Pm-3n V3Sb(100) on Fd-3m C(100) by r2SCAN+rVV10 (remark: this method failed a lab check: work of separation) -> work of separation 5.04 J/m^2
Sc2TiAlO (space group P4/mmm) by SevenNet-0 (machine-learned potential) (remark: doubtful: it relaxed to a cell whose proportions differ from the given one's by over 8%; without LO-TO splitting) -> top zone-centre optical mode 381 cm-1